DFT results

GGA-PBEsol predicts that indium vanadate (InVO₄) [I4₁/amd, #141] has a conventional cell volume of 293.7 Å³ and a number of atoms in the cell of 24.
HISS predicts that Zr₄PdAu [P4/mmm, #123] has a conventional cell volume (6 atoms) of 123.6 Å³ and a volume per atom of 20.59 Å³.
r²SCAN gives FeCo [Pnma, #62] a conventional cell volume of 92.00 Å³ and a number of formula units Z of 4.
PBE+D3(BJ) gives PbGeP₂ [P3m1, #156] a conventional cell volume (Z = 1) of 107.6 Å³.